Simulation summary

| Crystal | Symmetry | Case | Theory | Result |
|---|---|---|---|---|
| MgGaAlSeS2Te | No. 1 | under biaxial strain of -0.8% in the (001) plane | DFT (PBEsol) | lowest optical phonon at the zone centre (negative if imaginary) 69.92 cm⁻¹; mean electronic relative permittivity 6.277; long-wavelength refractive index (mean over directions) 2.505 |
| Sr5Ga | P4/mmm | - | MACE-MPA-0 (machine-learned potential) | lowest optical phonon at the zone centre (negative if imaginary) 36.10 cm⁻¹ |
| AgCuAl2 | No. 67 | - | DFT (PBEsol) | lowest optical phonon at the zone centre (negative if imaginary) 71.37 cm⁻¹; electron-phonon coupling constant λ 0.351; electrons' mean free path at 300 K 11.70 nm |
| KTlCl2 | No. 160 | - | DFT (PBEsol) | lowest optical phonon at the zone centre (negative if imaginary) 52.30 cm⁻¹ |